Simulation summary

compound & space group & case & theory & remark & result \\
\hline
half-Heusler BiHfIr & F-43m & electron carriers & r2SCAN+SOC & The undoped crystal's own electrons and holes change the coefficient by 10 μV/K or more up to 10¹⁹ per cm³ at 300 K, up to 10¹⁹ at 600 K and up to 10¹⁹ at 900 K, and the second set's often at heavier doping and lower temperature too. Those values hang on the gap, and on giving electrons and holes the same relaxation time. HSE06 gives these bands no gap & S (600 K, doping 1e+18 cm⁻³) -30 uV/K; S (600 K, doping 1e+19 cm⁻³) -68 uV/K; S (600 K, doping 1e+20 cm⁻³) -68 uV/K \\
tetragonal NiSiZn$_{2}$ & I-4m2 & - & vdW-DF-cx & - & D(E) averaged from about 0.2 eV below to about 0.2 eV above E$_{F}$ 0.482 states/eV per atom; mean carrier speed at the Fermi energy 5.866 10⁵ m/s \\
RuSbP & Pmn21 & - & HSE06+SOC & - & intrinsic c-axis conductivity per unit relaxation time (σ$_{c}$/τ) at T = 300 K 1.2e-05 ×10¹⁸ per Ω m s; intrinsic c-axis conductivity per unit relaxation time (σ$_{c}$/τ) at T = 600 K 0.015 ×10¹⁸ per Ω m s; intrinsic c-axis conductivity per unit relaxation time (σ$_{c}$/τ) at T = 900 K 0.20 ×10¹⁸ per Ω m s \\
monoclinic GeMgO$_{8}$P$_{2}$ & C2/m & - & r2SCAN meta-GGA & - & Fröhlich α (electrons) 2.37; binding energy of the electron polaron 189 meV; conduction-band polaron mass 0.96 mₑ; average LO phonon energy 77 meV \\
Al2Se2S & C2/m & - & r2SCAN+rVV10 & - & Pugh ratio (K/G) 1.70; longitudinal wave speed c$_{L}$ 4.05 km s⁻¹; shear-wave speed c$_{s}$ 2.33 km s⁻¹; mean acoustic wave velocity 2.58 km s⁻¹; Θ$_{D}$ 272 K; κ$_{min}$ 0.60 W/mK \\
monoclinic Ca$_{5}$SrTe$_{6}$ & C2/m & - & r2SCAN+rVV10 & - & centroid of the Sr-projected phonon DOS 115 1/cm; centroid of the Ca-projected phonon DOS 157 1/cm; centroid of the Te-projected phonon DOS 93 1/cm \\
hexagonal C$_{3}$CuTi$_{4}$ & P6$_{3}$/mmc & - & r2SCAN meta-GGA & the magnetic order is undecided & max. atomic moment 0.08 μ_B; saturation magnetization 0.06 T; magnitude of the spin polarisation P at the Fermi energy 26 %; E(lowest non-FM order) − E(FM) 2 meV per magnetic atom \\
rhombohedral F$_{6}$NiSn & R-3 & - & r2SCAN meta-GGA & - & softest optical mode frequency at q = 0 (negative if unstable) 134.7 1/cm \\
monoclinic F$_{7}$NbPb & P2$_{1}$/m & - & r2SCAN meta-GGA & - & energy above the convex hull 0.0 meV/atom; cohesive energy per atom 4.86 eV/atom; mass per unit volume 5.92 g/cm3; formation enthalpy with spin-orbit coupling -3.105 eV/atom \\
MoSSe/PtSe$_{2}$ bilayer & - & - & r2SCAN+rVV10 & - & binding energy E$_{b}$ 16.11 meV Å⁻²; van der Waals gap 3.51 Å; dipole-induced potential step at the interface -0.077 eV \\
monoclinic MoRu$_{2}$V$_{8}$ & C2/m & - & r2SCAN meta-GGA & metallic, and in good metals electrons carry most of the heat & Pugh ratio (K/G) 2.63; longitudinal wave speed c$_{L}$ 6.66 km s⁻¹; shear-wave speed c$_{s}$ 3.34 km s⁻¹; mean acoustic wave velocity 3.75 km s⁻¹; Θ$_{D}$ 470 K; κ$_{min}$ 1.3 W/mK \\
tetragonal FeTa$_{2}$W & P4/mmm & - & r2SCAN meta-GGA & - & volume scaling exponent of the magnetic moment 2.89; modulus of hydrostatic compression 222 GPa \\
triclinic Er$_{4}$O$_{26}$S$_{4}$Te$_{4}$ & P-1 & - & r2SCAN meta-GGA & - & electron effective mass m$_{n}$* (density of states) 3.3 mₑ; N$_{C}$ (300 K) 1.5e+20 cm⁻³; energy separation between the two lowest conduction bands 0.58 eV; hole mass 6.8 mₑ; hole density-of-states effective mass 6.5 mₑ; valence-band effective DOS at 300 K 4.2e+20 cm⁻³ \\
triclinic Hf$_{15}$O$_{31}$Sr & P1 & - & r2SCAN meta-GGA & - & single-crystal elastic constant C45 13.3 GPa; single-crystal elastic constant C46 1.6 GPa; single-crystal elastic constant C56 9.6 GPa \\
monoclinic Ga$_{4}$Ge$_{4}$La$_{3}$ & P2/m & - & r2SCAN meta-GGA & - & average La Bader charge 1.45 e; average Ga Bader charge -0.19 e; average Ge Bader charge -0.90 e \\
layered LCO & - & electrons in the conduction band & r2SCAN+U+SOC & - & S (600 K, doping 1e+18 cm⁻³) -823 uV/K; S (600 K, doping 1e+19 cm⁻³) -625 uV/K; S (600 K, doping 1e+20 cm⁻³) -427 uV/K; S (600 K, doping 1e+21 cm⁻³) -236 uV/K \\